Computed values

Formula & Symmetry & Method & Lattice parameter along the a axis [Å] & Unit-cell edge length b [Å] & c [Å] & Theoretical density [g cm⁻³] & Average distance from each atom to its closest neighbor [Å] & Mean separation ⟨d⟩ between molybdenum and its 14 closest neighbors [Å] \\
\hline
AlMoVNb & Ama2 & r²SCAN & 4.969 & 6.978 & 7.144 & 7.153 & 2.546 & 2.896 \\